With r2SCAN+rVV10, we obtain for TaSb3S8 (R-3m) an entropy of lattice vibrations at 50 K of 50 J/(mol K), an entropy of lattice vibrations at 100 K of 136 J/(mol K), an entropy of lattice vibrations at 200 K of 287 J/(mol K), an entropy of lattice vibrations at 298 K of 392 J/(mol K), an entropy of lattice vibrations at 600 K of 593 J/(mol K) and an entropy of lattice vibrations at 1000 K of 744 J/(mol K). Calculations on Ti2VSi6 (C222, no. 21) with PBEsol+DMFT yield a Sommerfeld constant of 8.019 mJ/(mol K²). With r2SCAN meta-GGA, we obtain for SrY4Rh5 (P4/mmm, no. 123) a hull distance of 32 meV atom⁻¹, a cohesive energy of 5.28 eV atom⁻¹, a N(EF) of 0.43 per eV per atom, a bare Sommerfeld coefficient of 10.1 mJ/(mol K²) and a mass density of 7.73 g cm⁻³. With r2SCAN meta-GGA, we obtain for CaSn4 (Cmcm, no. 63) a hull distance of 78 meV atom⁻¹, a cohesive energy of 3.28 eV atom⁻¹, a N(EF) of 0.48 per eV per atom, a bare Sommerfeld coefficient of 5.65 mJ/(mol K²), a mass density of 6.22 g cm⁻³ and a formation energy per atom including spin-orbit coupling of -0.250 eV atom⁻¹. Calculations on SnVS4 (P2/m, no. 10) with PBEsol+DMFT yield a Sommerfeld constant of 23.268 mJ/(mol K²). Calculations on FeNi2InC (P4/mmm, no. 123) with r2SCAN meta-GGA yield a hull distance of 131 meV atom⁻¹, a cohesive energy of 4.80 eV atom⁻¹, a N(EF) of 0.39 per eV per atom, a bare Sommerfeld coefficient of 4.60 mJ/(mol K²) and a mass density of 8.61 g cm⁻³. With r2SCAN meta-GGA, we obtain for Pd5Pt2Cu (I4/mmm, no. 139) a hull distance of 27 meV atom⁻¹, a cohesive energy of 4.51 eV atom⁻¹, a N(EF) of 1.55 per eV per atom, a bare Sommerfeld coefficient of 29.28 mJ/(mol K²), a mass density of 14.01 g cm⁻³ and a formation energy per atom including spin-orbit coupling of -0.046 eV atom⁻¹. Calculations on MgNiGa5 (P4/mmm, no. 123) with r2SCAN meta-GGA yield a hull distance of 77 meV atom⁻¹, a cohesive energy of 3.09 eV atom⁻¹, a N(EF) of 0.30 per eV per atom, a bare Sommerfeld coefficient of 4.97 mJ/(mol K²) and a mass density of 6.31 g cm⁻³. Calculations on Hf2NiPd3Al2 (P3m1, no. 156) with r2SCAN meta-GGA yield a hull distance of 18 meV atom⁻¹, a cohesive energy of 5.39 eV atom⁻¹, a N(EF) of 0.57 per eV per atom, a bare Sommerfeld coefficient of 10.80 mJ/(mol K²), a mass density of 10.11 g cm⁻³ and a formation energy per atom including spin-orbit coupling of -0.780 eV atom⁻¹. With r2SCAN+rVV10, we obtain for glassy 80Al2O3–20Y2O3 (mol%) (remark: a learned potential made the glass) a phonon entropy at 300 K of 1.79 k_B per atom and a zero-point vibrational energy (ZPVE) of 85.1 meV atom⁻¹. With r2SCAN+rVV10, we obtain for NaTlSn2Se4 (P2/m, no. 10) a hull distance of 35 meV atom⁻¹, a cohesive energy of 3.27 eV atom⁻¹, a N(EF) of 0.40 per eV per atom, a bare Sommerfeld coefficient of 7.52 mJ/(mol K²), a mass density of 6.23 g cm⁻³ and a formation energy per atom including spin-orbit coupling of -0.602 eV atom⁻¹. With r2SCAN meta-GGA, we obtain for Y8RuAg2 (C2/m, no. 12) a hull distance of 44 meV atom⁻¹, a cohesive energy of 4.29 eV atom⁻¹, a N(EF) of 0.67 per eV per atom, a bare Sommerfeld coefficient of 17.3 mJ/(mol K²) and a mass density of 5.73 g cm⁻³. With r2SCAN meta-GGA, we obtain for YVO4 (P4/nbm, no. 125) a lowest Γ-point phonon frequency excluding acoustic modes (imaginary reported as negative) of 144.7 1/cm, a mean linear expansion coefficient α at 300 K of 6.904 ppm/K, a Gruneisen gamma at 300 K of 1.195, an isobaric heat capacity at 300 K of 111.36 J/(mol K) and an absolute entropy at 298.15 K of 106.20 J/(mol K). In experiments on YVO4 (I41/amd), the linear thermal expansion coefficient is 7.3 10⁻⁶/K and the heat capacity is 104 J/(mol K) (single crystal, 300 K). Calculations on HfZrCr4 (F222, no. 22) with r2SCAN meta-GGA yield a hull distance of 112 meV atom⁻¹, a cohesive energy of 4.23 eV atom⁻¹, a N(EF) of 0.47 per eV per atom, a bare Sommerfeld coefficient of 6.66 mJ/(mol K²), a mass density of 8.18 g cm⁻³ and a formation energy per atom including spin-orbit coupling of 0.103 eV atom⁻¹. Calculations on GaSb (R-3m, no. 166) with r2SCAN meta-GGA yield a lowest Γ-point phonon frequency excluding acoustic modes (imaginary reported as negative) of 35.99 1/cm, a mean linear expansion coefficient α at 300 K of 7.737 ppm/K, an α⊥c(300 K) of 8.342 ppm/K, a c-axis coefficient of thermal expansion (CTE) at 300 K of 6.526 ppm/K, a Gruneisen gamma at 300 K of 0.875 and an isobaric heat capacity at 300 K of 47.94 J/(mol K). Experimentally, GaSb (F-43m) has a Grüneisen parameter of 0.75 (high-temperature value, thermal expansion) and a heat capacity of 48 J/(mol K). Experimentally, GaSb (cubic, F-43m) has a linear thermal expansion coefficient of 6.7 10⁻⁶/K (298 K). Experimentally, GaSb (zincblende, F-43m) has a linear thermal expansion coefficient of 6.9 10⁻⁶/K (300 K). Calculations on TiPtSi (Pnma) with PBEsol+DMFT yield a Sommerfeld constant of 1.302 mJ/(mol K²). With PBEsol+DMFT, we obtain for Ru3Cu2Co2 (C2/m, no. 12) a Sommerfeld constant of 37.002 mJ/(mol K²). With r2SCAN meta-GGA, we obtain for PdZn3Al12 (P4/mmm, no. 123) a hull distance of 68 meV atom⁻¹, a cohesive energy of 3.29 eV atom⁻¹, a N(EF) of 0.34 per eV per atom, a bare Sommerfeld coefficient of 12.8 mJ/(mol K²) and a mass density of 4.18 g cm⁻³. With r2SCAN meta-GGA, we obtain for Y3RhCu2 (P4/mmm, no. 123) a hull distance of 37 meV atom⁻¹, a cohesive energy of 4.70 eV atom⁻¹, a N(EF) of 0.67 per eV per atom, a bare Sommerfeld coefficient of 9.42 mJ/(mol K²) and a mass density of 6.69 g cm⁻³. Calculations on KCu3Cl6 (C2/m) with r2SCAN meta-GGA yield a hull distance of 38 meV atom⁻¹, a cohesive energy of 3.03 eV atom⁻¹, a N(EF) of 0.29 per eV per atom, a bare Sommerfeld coefficient of 6.9 mJ/(mol K²) and a mass density of 3.29 g cm⁻³. Calculations on HfNb2Te4Se2 (P3m1, no. 156) with r2SCAN+rVV10 yield a hull distance of 79 meV atom⁻¹, a cohesive energy of 4.76 eV atom⁻¹, a N(EF) of 0.23 per eV per atom, a bare Sommerfeld coefficient of 4.86 mJ/(mol K²), a mass density of 6.86 g cm⁻³ and a formation energy per atom including spin-orbit coupling of -0.797 eV atom⁻¹. Calculations on SrAu5Ga (I-4m2, no. 119) with r2SCAN meta-GGA yield a hull distance of 27 meV atom⁻¹, a cohesive energy of 3.55 eV atom⁻¹, a N(EF) of 0.31 per eV per atom, a bare Sommerfeld coefficient of 5.18 mJ/(mol K²), a mass density of 13.68 g cm⁻³ and a formation energy per atom including spin-orbit coupling of -0.440 eV atom⁻¹. Calculations on V2CrNi (P4/mmm, no. 123) with r2SCAN meta-GGA yield a hull distance of 63 meV atom⁻¹, a cohesive energy of 4.44 eV atom⁻¹, a N(EF) of 0.53 per eV per atom, a bare Sommerfeld coefficient of 5.04 mJ/(mol K²) and a mass density of 7.08 g cm⁻³. Calculations on Hf(HPO4)2·H2O (P21/c) with r2SCAN+rVV10 yield a heat capacity at constant volume (50 K) of 38 J/(mol K), a heat capacity at constant volume (100 K) of 96 J/(mol K), a heat capacity at constant volume (200 K) of 176 J/(mol K), a heat capacity at constant volume (298 K) of 227 J/(mol K), a heat capacity at constant volume (600 K) of 307 J/(mol K) and a heat capacity at constant volume (1000 K) of 346 J/(mol K).